DFT results

Calculations on Mg2 Nd5 (C2/c) with r²SCAN yield a formation energy per atom of -0.04 eV atom⁻¹.